DFT results

* MnTmGe in Pnma: r2SCAN abs(C<sub>Q</sub>) for Ge 23.8 MHz, highest nuclear quadrupole resonance frequency of germanium 3.95 MHz
* La2SiO4(CN2) in P21/c, holes: r2SCAN+SOC Seebeck coefficient (1e+18 cm⁻³ doping, 600 K) 759 uV/K, Seebeck coefficient (1e+19 cm⁻³ doping, 600 K) 561 uV/K, Seebeck coefficient (1e+20 cm⁻³ doping, 600 K) 363 uV/K, Seebeck coefficient (1e+21 cm⁻³ doping, 600 K) 172 uV/K
* PdBe<sub>26</sub>S<sub>27</sub>(110) in F-43m: r2SCAN surface energy 0.63 J m⁻²
* In<sub>2</sub>Cd<sub>3</sub>O<sub>6</sub> in R3m, Ga on the In site (5-fold site), sublattice concentration 1/6: HSE06 theoretical widest band gap in the vicinity of the Fermi level 1.461 eV, theoretical occupied-unoccupied gap 1.461 eV